Calculated properties

crystal	symmetry	method	volume of the conventional unit cell [Å³]	number of atoms in the cell
monoclinic Au$_2$BaO$_2$Se$_2$Sn	C2	BEEF-vdW	449.7	16